{"formula": "orthorhombic Rh2Ni2La3Ge4", "sg": "Immm", "xc": "r²SCAN", "nearest-neighbour Ni–Ge distance [Å]": 2.38, "nearest-neighbour Rh–Ge distance [Å]": 2.47, "nearest-neighbour La–Rh distance [Å]": 3.19, "nearest-neighbour La–Ge distance [Å]": 3.21}
{"formula": "MgHf4Rh5", "sg": "P4/mmm", "xc": "r²SCAN", "nearest-neighbour Hf–Rh distance [Å]": 2.73, "nearest-neighbour Mg–Rh distance [Å]": 2.82}